{"formula": "Cu2BeSnS4", "sg": "I-42m", "xc": "r²SCAN", "incompressibility [GPa]": 82}
{"formula": "CoNi3Pt2", "sg": "P-1", "xc": "r²SCAN", "mass density [g/cm³]": 13.86, "E_compound − E_competing phases [meV/atom]": 49, "E_coh per atom [eV per atom]": 5.07, "electronic DOS g(EF) [per eV per atom]": 0.78}
{"formula": "Sr2NbO3N", "sg": "Cmcm", "case": "(110) surface, ending in half a plane of O over O", "xc": "r²SCAN", "surface energy σ [J/m²]": 1.2}
{"formula": "TaVWMo3", "sg": "P21/m", "xc": "r²SCAN", "C_abs/V of a small sphere in water (400–700 nm) [μm²/μm³]": 11, "C_abs/V of a small sphere in water (700–1350 nm) [μm²/μm³]": 3.9}
{"formula": "CuAlTeS", "sg": "Cc", "case": "Ni(Cu) center, in the growth that favours it most", "xc": "r2SCAN with HSE06 band edges", "ΔHf (EF = E_VBM + Eg/2) [eV]": 0.69}
{"formula": "AlGaN2 (0001)/TaRh3 interface", "xc": "r²SCAN", "interfacial energy γ [J/m²]": 2.05}
{"formula": "Ba2Cu3AmO6", "sg": "P4/mmm", "xc": "r2SCAN+U", "formation energy relative to the convex hull [meV/atom]": 35, "mass density [g/cm³]": 7.43, "SOC-corrected formation energy [eV per atom]": -2.091}
{"formula": "Sr2Al2Si3", "sg": "C2/m", "xc": "r²SCAN", "imaginary dielectric function ε2 (interband only) at 3 eV": 16, "imaginary dielectric function ε2 (interband only) at 5 eV": 8.5}
{"formula": "Zr3Ti2", "sg": "C2/c", "xc": "r²SCAN", "spectral extent of optical hyperbolicity [eV]": 0.00, "average imaginary part of the interband relative permittivity (800–2500 nm)": 53}
{"formula": "DyRuB2", "sg": "Pnma", "xc": "r²SCAN", "Ru-site Vzz [×10²¹ V/m²]": 6.45, "asymmetry parameter η of the Ru EFG tensor": 0.78, "absolute value of the nuclear quadrupole coupling constant of ruthenium [MHz]": 71.7, "highest ν_NQR(Ru) [MHz]": 19.6, "B-site Vzz [×10²¹ V/m²]": 0.28, "asymmetry parameter η of the B EFG tensor": 0.86}
{"formula": "RbLiSnF6", "sg": "P-31c", "xc": "r2SCAN+rVV10", "computed bandgap [eV]": 6.5}
{"formula": "CaSb3Se6", "sg": "P21/m", "xc": "r2SCAN+rVV10", "remark": "metallic, and in good metals electrons carry most of the heat", "B/G": 2.30, "longitudinal acoustic velocity [km s⁻¹]": 3.16, "shear sound velocity [km s⁻¹]": 1.66, "mean acoustic wave velocity [km s⁻¹]": 1.86, "Debye temp. [K]": 184, "theoretical minimum κL [W/mK]": 0.40}
{"formula": "thio-LISICON Li4GeS4", "case": "on the r2SCAN structure", "xc": "PBE0", "computed bandgap [eV]": 4.3, "experimental value": "band gap 4.13 eV (orthorhombic)"}
{"formula": "CsCaFe2Cl8", "sg": "C2/m", "xc": "r2SCAN+U+rVV10", "net magnetization [T]": 0.29, "spin polarization at the Fermi level [%]": -100}
{"formula": "La2Ag2O5", "sg": "C2/m", "case": "at 4 GPa", "xc": "HSE", "electronic DOS in a window of about ±0.2 eV centered on the Fermi energy [states/eV per atom]": 0.188}
{"formula": "2H-tin disulfide", "case": "-0.8% biaxial strain in the (10-10) plane", "xc": "r2SCAN+D3(BJ)", "lowest Γ-point phonon frequency excluding acoustic modes (imaginary reported as negative) [cm-1]": 207.9}
{"formula": "tetragonal AgAlS2 (101) on a tetragonal K2MgH4 (001) substrate", "xc": "r2SCAN+rVV10", "W_sep [J/m²]": 0.68, "shortest distance across the interface [Å]": 1.62, "interfacial dipole [eV]": 2.57}
{"formula": "Tl3AgTe2", "sg": "P21/c", "xc": "HSE", "computed min. direct gap [eV]": 1.14}
{"formula": "La3RhPd2In3", "sg": "P-62m", "xc": "r²SCAN", "imaginary dielectric function ε2 (interband only) at 0.5 eV": 86, "imaginary dielectric function ε2 (interband only) at 0.75 eV": 38, "imaginary dielectric function ε2 (interband only) at 1 eV": 29, "imaginary dielectric function ε2 (interband only) at 1.25 eV": 23, "imaginary dielectric function ε2 (interband only) at 1.5 eV": 17, "imaginary dielectric function ε2 (interband only) at 2 eV": 14}
{"formula": "CsKTiSeS2", "sg": "C2/m", "xc": "r2SCAN+rVV10", "Cs-site Vzz [×10²¹ V/m²]": 3.72, "asymmetry parameter η of the Cs EFG tensor": 0.01, "absolute value of the nuclear quadrupole coupling constant of cesium [MHz]": 0.308, "highest ν_NQR(Cs) [MHz]": 0.066, "K-site Vzz [×10²¹ V/m²]": -1.07, "asymmetry parameter η of the K EFG tensor": 0.56}
{"formula": "LiFe2NbO6", "sg": "Pbcn", "xc": "r²SCAN", "mass density [g/cm³]": 4.59, "E_compound − E_competing phases [meV/atom]": 72, "E_coh per atom [eV per atom]": 5.61}
{"formula": "c-BN (100)/cubic Si (100) heterojunction", "xc": "r2SCAN+rVV10 with HSE06 band edges", "valence-band offset (BN minus Si) [eV]": -3.19, "conduction-band offset (BN minus Si) [eV]": 1.49}
{"formula": "ZnInF3", "sg": "Cmcm", "case": "free carriers (electrons)", "xc": "HSE06 + SOC", "(S²σ/τ)_max at room temperature [×10¹⁰ W/(m K² s)]": 82, "(S²σ/τ)_max at T = 600 K [×10¹⁰ W/(m K² s)]": 140, "(S²σ/τ)_max at T = 900 K [×10¹⁰ W/(m K² s)]": 180}
{"formula": "Y2MgNi2", "sg": "Immm", "xc": "r²SCAN", "real part of the dielectric function at 633 nm": -3.7, "imaginary relative permittivity (2nk) at 633 nm": 18}